Calculations on Sr(ClO2)2 in Ccce, no. 68 with DFT-HSE06 yield a theoretical band gap of 4.0 eV.